non-crystalline In-Zn-W-O (cation ratio In:Zn:W = 61:24:15) was studied in r2SCAN+rVV10 (remark: a learned potential made the glass), where its vibrational entropy at 300 K equals 2.72 k_B per atom and its E_ZPE equals 62.5 meV per atom. non-crystalline Zr-Ta-Si-O (cation ratio Zr:Ta:Si = 58:30:12) was studied in r2SCAN+rVV10 (remark: a learned potential made the glass), where its vibrational entropy at 300 K equals 2.21 k_B per atom and its E_ZPE equals 73.8 meV per atom. Within DFT-r2SCAN, amorphous cobalt-zirconium-tantalum-iron (63 at.% Co, 14 at.% Zr, 12 at.% Ta and 11 at.% Fe) (remark: a learned potential made the glass; some cells are partly ordered) is found to have a vibrational entropy at 300 K of 3.94 k_B per atom and an E_ZPE of 32.3 meV per atom. non-crystalline In-Sn-Si-O (cation ratio In:Sn:Si = 40:34:26) was studied in r2SCAN+rVV10 (remark: a learned potential made the glass), where its vibrational entropy at 300 K equals 2.30 k_B per atom and its E_ZPE equals 75.5 meV per atom. non-crystalline arsenic-antimony-selenium (39 at.% As, 24 at.% Sb and 37 at.% Se) was studied in r2SCAN+rVV10 (remark: a learned potential made the glass), where its vibrational entropy at 300 K equals 5.11 k_B per atom and its E_ZPE equals 24.3 meV per atom. non-crystalline germanium-tellurium-selenium (45 at.% Ge, 50 at.% Te and 5 at.% Se) was studied in r2SCAN+rVV10 (remark: a learned potential made the glass), where its vibrational entropy at 300 K equals 5.48 k_B per atom and its E_ZPE equals 20.8 meV per atom. Within r2SCAN+rVV10, non-crystalline germanium-arsenic-selenium (42 at.% Ge, 28 at.% As and 30 at.% Se) (remark: a learned potential made the glass) is found to have a vibrational entropy at 300 K of 4.55 k_B per atom and an E_ZPE of 28.6 meV per atom. non-crystalline Hf-Zr-La-Al-O (cation ratio Hf:Zr:La:Al = 38:29:21:12) was studied in r2SCAN+rVV10 (remark: a learned potential made the glass), where its vibrational entropy at 300 K equals 2.47 k_B per atom and its E_ZPE equals 66.5 meV per atom. Within r2SCAN+rVV10, non-crystalline germanium-antimony-selenium (40 at.% Ge, 29 at.% Sb and 31 at.% Se) (remark: a learned potential made the glass) is found to have a vibrational entropy at 300 K of 4.96 k_B per atom and an E_ZPE of 25.1 meV per atom. Within r2SCAN+rVV10, non-crystalline (Al0.62Y0.38)2O3 (remark: a learned potential made the glass) is found to have a vibrational entropy at 300 K of 1.98 k_B per atom and an E_ZPE of 79.0 meV per atom. non-crystalline Si38.4B4.3O5.7N51.6 was studied in r2SCAN+rVV10 (remark: a learned potential made the glass), where its vibrational entropy at 300 K equals 1.179 k_B per atom and its E_ZPE equals 114 meV per atom. Within DFT-r2SCAN, amorphous Fe71B14Cr10Co5 (remark: a learned potential made the glass) is found to have a vibrational entropy at 300 K of 3.21 k_B per atom and an E_ZPE of 44.3 meV per atom. Within DFT-r2SCAN, amorphous Fe69Hf17B14 (remark: a learned potential made the glass) is found to have a vibrational entropy at 300 K of 3.45 k_B per atom and an E_ZPE of 42.0 meV per atom. non-crystalline (Ti0.55Hf0.45)O2 was studied in r2SCAN+rVV10 (remark: a learned potential made the glass), where its vibrational entropy at 300 K equals 2.20 k_B per atom and its E_ZPE equals 72.1 meV per atom. Within r2SCAN+rVV10, non-crystalline Ti/Ta-doped HfO2 (9 cation % Ti and 8 cation % Ta) (remark: a learned potential made the glass) is found to have a vibrational entropy at 300 K of 2.41 k_B per atom and an E_ZPE of 68.8 meV per atom. non-crystalline germanium-antimony-tellurium-sulfur (35 at.% Ge, 24 at.% Sb, 29 at.% Te and 12 at.% S) was studied in r2SCAN+rVV10 (remark: a learned potential made the glass), where its vibrational entropy at 300 K equals 5.18 k_B per atom and its E_ZPE equals 24.0 meV per atom. amorphous iron-nickel-boron (56 at.% Fe, 27 at.% Ni and 17 at.% B) was studied in DFT-r2SCAN (remark: a learned potential made the glass), where its vibrational entropy at 300 K equals 3.16 k_B per atom and its E_ZPE equals 45.9 meV per atom. Within r2SCAN+rVV10, amorphous Sn55Ga25Si20 oxide (remark: a learned potential made the glass) is found to have a vibrational entropy at 300 K of 2.18 k_B per atom and an E_ZPE of 76.9 meV per atom. non-crystalline germanium-arsenic-selenium-sulfur (19 at.% Ge, 17 at.% As, 31 at.% Se and 33 at.% S) was studied in r2SCAN+rVV10 (remark: a learned potential made the glass), where its vibrational entropy at 300 K equals 4.32 k_B per atom and its E_ZPE equals 34.6 meV per atom. Within r2SCAN+rVV10, amorphous In80Sn20 oxide (remark: a learned potential made the glass) is found to have a vibrational entropy at 300 K of 2.66 k_B per atom and an E_ZPE of 61.7 meV per atom. Within r2SCAN+rVV10, non-crystalline gallium-germanium-arsenic-selenium (12 at.% Ga, 26 at.% Ge, 31 at.% As and 31 at.% Se) (remark: a learned potential made the glass) is found to have a vibrational entropy at 300 K of 4.52 k_B per atom and an E_ZPE of 28.8 meV per atom. amorphous Al60Si40 oxynitride with 31% N was studied in r2SCAN+rVV10 (remark: a learned potential made the glass), where its vibrational entropy at 300 K equals 1.48 k_B per atom and its E_ZPE equals 98.9 meV per atom. Within r2SCAN+rVV10, amorphous Sb33Ge31Te36 (remark: a learned potential made the glass) is found to have a vibrational entropy at 300 K of 5.52 k_B per atom and an E_ZPE of 20.8 meV per atom. non-crystalline Hf-Zr-Al-O (cation ratio Hf:Zr:Al = 60:28:12) was studied in r2SCAN+rVV10 (remark: a learned potential made the glass), where its vibrational entropy at 300 K equals 2.32 k_B per atom and its E_ZPE equals 69.9 meV per atom. non-crystalline Mg-doped Al2O3 (14 cation % Mg) was studied in r2SCAN+rVV10 (remark: a learned potential made the glass), where its vibrational entropy at 300 K equals 1.61 k_B per atom and its E_ZPE equals 89.4 meV per atom. Within r2SCAN+rVV10, amorphous As34Ge15Se51 (remark: a learned potential made the glass) is found to have a vibrational entropy at 300 K of 4.81 k_B per atom and an E_ZPE of 27.8 meV per atom. Within r2SCAN+rVV10, non-crystalline IGTO (Sn:Ga:In = 52:28:20) (remark: a learned potential made the glass) is found to have a vibrational entropy at 300 K of 2.38 k_B per atom and an E_ZPE of 68.1 meV per atom. non-crystalline Si0.458C0.153N0.389:H (28 at.% H, density 2.725 g/cm³) was studied in r2SCAN+rVV10 (remark: a learned potential made the glass), where its vibrational entropy at 300 K equals 1.022 k_B per atom and its E_ZPE equals 155 meV per atom. amorphous iron-gallium-boron (59 at.% Fe, 6 at.% Ga and 35 at.% B) was studied in DFT-r2SCAN (remark: a learned potential made the glass), where its vibrational entropy at 300 K equals 2.63 k_B per atom and its E_ZPE equals 57.9 meV per atom. Within r2SCAN+rVV10, non-crystalline germanium-tellurium-selenium (49 at.% Ge, 32 at.% Te and 19 at.% Se) (remark: a learned potential made the glass) is found to have a vibrational entropy at 300 K of 5.22 k_B per atom and an E_ZPE of 23.0 meV per atom. Within r2SCAN+rVV10, non-crystalline germanium-tellurium-selenium (40 at.% Ge, 45 at.% Te and 15 at.% Se) (remark: a learned potential made the glass) is found to have a vibrational entropy at 300 K of 5.41 k_B per atom and an E_ZPE of 22.1 meV per atom. Within r2SCAN+rVV10, non-crystalline germanium-antimony-tellurium (17 at.% Ge, 39 at.% Sb and 44 at.% Te) (remark: a learned potential made the glass) is found to have a vibrational entropy at 300 K of 5.81 k_B per atom and an E_ZPE of 18.6 meV per atom.